Computed values

When Sc2Pt4AlGe [Amm2] is calculated with r2SCAN, the closest Pt–Ge contact distance is 2.52 Å, the closest Pt–Al contact distance is 2.53 Å, the closest Sc–Al contact distance is 2.88 Å and the closest Sc–Pt contact distance is 2.88 Å.
When Ti3TeS8 [R-3m] is calculated with r²SCAN+rVV10, the closest Ti–S contact distance is 2.44 Å and the closest Te–S contact distance is 2.57 Å.
When Cu6Au2Ga [C2/m] is calculated with r2SCAN, the first-neighbor distance r(Cu–Cu) is 2.40 Å, the closest Cu–Ga contact distance is 2.49 Å and the closest Au–Ga contact distance is 2.63 Å.
When Cr2Mn4Zn3N3 [C2/c] is calculated with r2SCAN, the closest Cr–N contact distance is 2.00 Å, the closest Mn–N contact distance is 2.03 Å and the closest Mn–Zn contact distance is 2.71 Å.
When La6RhBi2 [P-62m] is calculated with r²SCAN+rVV10, the closest La–Rh contact distance is 2.97 Å and the closest La–Bi contact distance is 3.41 Å.
We ran r²SCAN+rVV10 on LiPbSb [P4/nmm] and found that its closest Li–Sb contact distance is 2.88 Å and its closest Pb–Sb contact distance is 3.03 Å.
When Be2CoF6 [C2/c] is calculated with r²SCAN+U, the closest Be–F contact distance is 1.52 Å and the closest Co–F contact distance is 1.97 Å.
We ran r2SCAN on La5Ge3C [P6_3/mcm] and found that its closest La–C contact distance is 2.65 Å and its closest La–Ge contact distance is 3.22 Å.
We ran r²SCAN+rVV10 on CeCmBr6 [Amm2] and found that its nearest-neighbour distance d(Cm–Br) is 2.89 Å and its closest Ce–Br contact distance is 2.92 Å.
When Ba2Ag3InSb4 [P-4m2] is calculated with r²SCAN+rVV10, the closest Ag–Sb contact distance is 2.74 Å, the closest In–Sb contact distance is 2.93 Å and the closest Ba–Sb contact distance is 3.69 Å.
We ran r2SCAN on BaEu(OH)2Cl2 [P3m1] and found that its closest O–H contact distance is 0.97 Å, its closest Eu–O contact distance is 2.54 Å, its closest Ba–O contact distance is 2.59 Å and its closest H–Cl contact distance is 2.87 Å.
When Sr4GaSn3 [Pmm2] is calculated with r2SCAN, the closest Ga–Sn contact distance is 2.85 Å, the first-neighbor distance r(Sn–Sn) is 2.93 Å, the closest Sr–Ga contact distance is 3.40 Å and the closest Sr–Sn contact distance is 3.45 Å.
When Mn5Pd6Cu [Immm] is calculated with r2SCAN, the closest Mn–Pd contact distance is 2.67 Å and the closest Pd–Cu contact distance is 2.68 Å.
When C10H5BrF6O3S [P-1] is calculated with r²SCAN+rVV10, the closest C–H contact distance is 1.08 Å, the closest C–F contact distance is 1.32 Å, the first-neighbor distance r(C–C) is 1.33 Å, the closest C–O contact distance is 1.40 Å, the closest O–S contact distance is 1.42 Å and the closest C–Br contact distance is 1.90 Å.
We ran r2SCAN on MgSeO3 [Pnma] and found that its closest Se–O contact distance is 1.70 Å and its closest Mg–O contact distance is 2.02 Å.
We ran r²SCAN+rVV10 on C11H16O3 [C222_1] and found that its closest C–H contact distance is 1.09 Å and its closest C–O contact distance is 1.21 Å.
We ran r2SCAN on MgMn2Ga2 [P4/mbm] and found that its closest Mn–Ga contact distance is 2.53 Å and its closest Mg–Ga contact distance is 2.87 Å.
We ran r2SCAN on Ag7Sn [Fm-3m] and found that its first-neighbor distance r(Ag–Ag) is 2.94 Å and its closest Ag–Sn contact distance is 2.94 Å.
When K2TiOs3O12 [C2] is calculated with r2SCAN, the closest Os–O contact distance is 1.78 Å, the closest Ti–O contact distance is 1.83 Å and the closest K–O contact distance is 2.82 Å.
When Na2Cr2O7 [P-1] is calculated with r2SCAN, the closest Cr–O contact distance is 1.60 Å and the closest Na–O contact distance is 2.34 Å.
We ran r²SCAN+rVV10 on FrK2Ag3As2 [R-3m] and found that its closest Ag–As contact distance is 2.55 Å, its closest K–As contact distance is 3.43 Å and its closest Fr–K contact distance is 3.86 Å.
When BaPd6Ga4 [P-6m2] is calculated with r2SCAN, the closest Pd–Ga contact distance is 2.55 Å and the closest Ba–Pd contact distance is 3.29 Å.
We ran r2SCAN on Ta3Be2B4 [C2/m] and found that its first-neighbor distance r(B–B) is 1.77 Å, its closest Be–B contact distance is 1.87 Å and its closest Ta–B contact distance is 2.41 Å.
When Cs3LuAs2 [Ibam] is calculated with r²SCAN+rVV10, the closest Lu–As contact distance is 2.78 Å and the closest Cs–As contact distance is 3.60 Å.